Computed values

tetragonal Ta2CrCu [P4/mmm] by vdW-DF → conventional cell volume (Z = 1) 61.91 Å³
monoclinic Ag2InGaO4 [C2/m] by r2SCAN+D3(BJ)-ATM → cell volume V 211.7 Å³, number of formula units Z 2
Ag2Cu3 [R-3m] by PET-OMat-S (machine-learned potential) → unit-cell volume (hexagonal axes, Z = 3) 215.9 Å³
tetragonal Rb2TcBrCl5 [I4mm] by r2SCAN+rVV10 → unit cell volume (18 atoms) 495.9 Å³
orthorhombic SrTa2Si4O14 [Amm2] by HSEsol → cell volume (Z = 4) 1179 Å³
LuCuSn [P63mc] by HSE → volume of the conventional unit cell 124.7 Å³, number of formula units Z 2
cubic LaH2 by PET-OMAD-S (machine-learned potential) → cell volume V (Z = 4) 174.9 Å³
rhombohedral HgCdTe2 [R32] by r2SCAN+rVV10 → volume of the unit cell (hexagonal axes) 1566 Å³, number of formula units Z 9
rhombohedral Au5Sn [R32] by HISS → unit-cell volume (hexagonal axes) 329.1 Å³, number of formula units Z 3
trigonal Li4Ag2Te3 [P-3m1] by GGA-PBEsol → cell volume 203.4 Å³, number of atoms in the cell 9
monoclinic BaGaH4I [C2/m] by r²SCAN → conventional cell volume 565.0 Å³, number of atoms in the cell 28
rhombohedral Ga4SiGe3O14 [R-3m] by r²SCAN → unit cell volume (hexagonal axes) 617.7 Å³, number of formula units Z 3
orthorhombic Co5SnAs2 [Immm] by MACE-MPA-0 (machine-learned potential) → unit cell volume 215.5 Å³, number of formula units Z 2
tetragonal RbScCrF6 [P4mm] by r2SCAN+U → unit cell volume 146.9 Å³, number of atoms in the cell 9
tetragonal Ti3VCN3 [P4mm] by r²SCAN → volume of the unit cell (Z = 1) 75.30 Å³
Ru2CoNiSi8 [P2/m] by GGA-PBE → unit-cell volume (12 atoms) 169.3 Å³, volume per atom 14.11 Å³
tetragonal La2CoNiN [P4/mmm] by r²SCAN → unit cell volume 94.90 Å³, number of formula units Z 1
trigonal In2TiF6 [P-3m1] by r²SCAN → volume of the conventional unit cell 144.7 Å³, number of atoms in the cell 9
tetragonal CaPd2Au4 [I4/mmm] by GGA-PBEsol → unit cell volume (Z = 2) 252.1 Å³, volume per atom 18.01 Å³
TaNbSb2 [Imm2] by LAK → cell volume V (8 atoms) 176.0 Å³, volume per atom 22.00 Å³
CrAg5 [Cmmm] by PET-OMat-S (machine-learned potential) → unit cell volume 211.1 Å³, number of atoms in the cell 12, volume per atom 17.59 Å³
Mg4Hf4Cu3AgCd4 [P-43m] by GGA-PBEsol → volume of the unit cell 289.1 Å³, number of atoms in the cell 16
monoclinic BaLaPd2P2 [C2/m] by HISS → unit cell volume (Z = 2) 270.6 Å³
Pd3Ir [Pm-3m] by SevenNet-l3i5 (machine-learned potential) → conventional cell volume (4 atoms) 60.80 Å³